Computed values

formula & space group & method & result \\
\hline
Rh2(SO4)3 & R-3 & r2SCAN & mean Rh on-site force constant 483 N/m; mean S on-site force constant 1146 N/m; mean O on-site force constant 378 N/m \\
GdCuO3 & R-3c & r2SCAN & mean Gd on-site force constant 170 N/m; mean Cu on-site force constant 343 N/m; mean O on-site force constant 169 N/m \\
Sr3CaMn2O5S2 & I-4m2 & r2SCAN & mean Sr on-site force constant 108 N/m; mean Ca on-site force constant 108 N/m; mean Mn on-site force constant 295 N/m; mean O on-site force constant 162 N/m; mean S on-site force constant 84 N/m \\
orthorhombic Nd2TiO5 & - & r2SCAN & mean Nd on-site force constant 211 N/m; mean Ti on-site force constant 463 N/m; mean O on-site force constant 185 N/m \\